First-principles data

trigonal Ni31Ge6Si6 (space group P321, trigonal) was studied in r2SCAN, where its magnetic moment equals 0.00 μB/formula unit.